DFT results

| Formula | Symmetry | Theory | Mean atoms-in-molecules (AIM) charge on Ag [e] | Mean atoms-in-molecules (AIM) charge on Co [e] | Mean atoms-in-molecules (AIM) charge on Pd [e] | Mean atoms-in-molecules (AIM) charge on O [e] |
|---|---|---|---|---|---|---|
| Ag3CoPd3O8 | C2/m | r2SCAN+U | 0.70 | 1.50 | 1.27 | -0.92 |